First-principles data

According to r2SCAN meta-GGA, Ni3CoHo4 (Pm, #6) (remark: 4f moments left out) has a largest atomic moment of 1.29 μB, a magnetisation of 0.00 T, a size of the spin polarisation at Fermi level of 0.0 % and a lead of parallel spins over the best other order of -12 meV per magnetic atom.
At the r2SCAN meta-GGA level, CrZrGe (Pnma, #62) shows a largest atomic moment of 2.97 μB, a magnetisation of 0.00 T, a size of the spin polarisation at Fermi level of 0.0 % and a lead of parallel spins over the best other order of -210 meV per magnetic atom.
According to r²SCAN+U+rVV10, SnCrCs2Cl6 (I4/mmm, #139) has a largest atomic moment of 3.46 μB, a magnetisation of 0.00 T and a lead of parallel spins over the best other order of -1 meV per magnetic atom.
According to r²SCAN+U, MoTaO4 (I4_1md, #109) has a largest atomic moment of 1.69 μB, a magnetisation of 0.00 T and a lead of parallel spins over the best other order of -9.1 meV per magnetic atom.
According to r²SCAN+rVV10, CrBiCs2S4 (R-3m, #166) (remark: the magnetic order is undecided) has a largest atomic moment of 3.00 μB, a magnetisation of 0.17 T and a lead of parallel spins over the best other order of 0.0 meV per magnetic atom.
At the r2SCAN meta-GGA level, CrAl2Se4 (I4/m, #87) (remark: the magnetic order is undecided) shows a largest atomic moment of 3.61 μB, a magnetisation of 0.26 T and a lead of parallel spins over the best other order of 0.0 meV per magnetic atom.
According to r2SCAN meta-GGA, Ca2V3O5 (P42/m) has a largest atomic moment of 2.16 μB, a magnetisation of 0.00 T and a lead of parallel spins over the best other order of -216 meV per magnetic atom.
At the r²SCAN+rVV10 level, MnO(OH) (Pnma) shows a largest atomic moment of 3.20 μB, a magnetisation of 0.00 T and a lead of parallel spins over the best other order of -66 meV per magnetic atom.
At the r²SCAN+U level, Fe3Li5O8 (C2/m, #12) shows a largest atomic moment of 3.94 μB, a magnetisation of 0.00 T and a lead of parallel spins over the best other order of -12 meV per magnetic atom.
According to r2SCAN meta-GGA, CoMn (R-3m, #166) (remark: the magnetic order is undecided) has a largest atomic moment of 3.37 μB, a magnetisation of 0.00 T, a size of the spin polarisation at Fermi level of 0.0 % and a lead of parallel spins over the best other order of -4 meV per magnetic atom.
According to GGA-PBE, Au3NiCs4O (Cm, #8) has a largest atomic moment of 1.14 μB, a magnetisation of 0.00 T, a size of the spin polarisation at Fermi level of 1 % and a lead of parallel spins over the best other order of -1 meV per magnetic atom.
At the r²SCAN+U level, VSiF6 (R-3, #148) (remark: the magnetic order is undecided) shows a largest atomic moment of 2.31 μB, a magnetisation of 0.38 T and a lead of parallel spins over the best other order of 0.0 meV per magnetic atom.